DFT results

According to evGW0@PBEsol, Mo2SSeTe2 (space group P3m1) has a calculated E_gap of 0.68 eV. According to DSH, MgHgGe2P4 (space group I-4) has a calculated E_gap of 1.83 eV. At the GW (G₀W₀@r2SCAN) level, C10HgMn2O10 (space group P-1) shows a calculated E_gap of 4.57 eV. According to DFT (r2SCAN), the gadolinium zinc germanide GdZn2Ge2 (space group #139) (fixed GdCu2Ge2 cell) has a calculated E_gap of 0.00 eV. According to hybrid DFT (HSE06), NaI·2H2O (space group #2) has a calculated E_gap of 4.94 eV. At the SCAN+rVV10 level, ordered Sn0.5Ge0.5O2 (space group #119) (under biaxial strain of +2% in the (001) plane, other dimensions fixed) shows a calculated E_gap of 1.66 eV. At the r2SCAN+U level, the iron rhenium fluoride FeReF6 (space group #12) shows a calculated E_gap of 2.17 eV. At the DFT (r2SCAN) level, intermetallic MgZr2Cu2 (space group #136) shows a calculated E_gap of 0.00 eV.